Compound & Symmetry & Method & Remark & Result \\
\hline
Hf2SrBaO6 & Amm2, #38 & vdW-DF-cx & - & unit cell volume 283.6 Å³; number of atoms in the cell 20 \\
Al$_7$P$_4$SbAs$_2$ & P1 & PET-MAD-S 1.6 (machine-learned potential) & - & unit cell volume 312.6 Å³; number of formula units Z 1 \\
Hf-In compound HfIn$_5$ & Cmmm & r2SCAN & - & cell volume V (12 atoms) 282.1 Å³ \\
Zr4ZnCdO & P-1 & SevenNet-0 (machine-learned potential) & doubtful: it relaxed to a cell whose proportions differ from the given one's by over 8% & unit-cell volume 266.3 Å³; number of atoms in the cell 14 \\
Pt-Cu-Al compound PtCu$_2$Al$_2$ & Cm & r2SCAN & - & cell volume 133.0 Å³; number of formula units Z 2; volume per atom 13.30 Å³ \\
In$_4$NP$_2$As & P3m1 & r2SCAN & - & unit cell volume 189.6 Å³; number of formula units Z 1 \\
18R-ZnS & R3m & Stillinger-Weber (force field) & - & cell volume V (hexagonal axes) 711.0 Å³; number of formula units Z 18 \\
GeSi$_2$ & Imm2 & PW91 & - & unit cell volume 257.9 Å³; number of atoms in the cell 12 \\
zirconium nitride Zr$_9$N$_{10}$ & R3m & r2SCAN & - & unit cell volume (hexagonal axes, Z = 3) 717.1 Å³ \\
BaSrZr2O6 & Fm-3m & PET-OMAD-S+D3(BJ) (machine-learned potential) & - & volume of the conventional unit cell (40 atoms) 563.9 Å³; volume per atom 14.10 Å³ \\
AgScSSe & R3m & r2SCAN & - & cell volume V (hexagonal axes, 12 atoms) 268.7 Å³ \\
Sn4S5 & I4/m & mBEEF & - & unit-cell volume (Z = 2) 445.1 Å³ \\